Computed values

P-6m2 WC(10-11) on P42/n Ag4SiO4(101); r2SCAN+rVV10 (remark: this method failed a lab check: work of separation); interface separation energy 3.31 J m⁻²
Fm-3m TiN(100) on P4/mmm MnAl(001); r2SCAN+rVV10; interface separation energy 1.99 J m⁻²; shortest interfacial contact distance 1.97 angstrom; work function of TiN minus that of MnAl -0.918 eV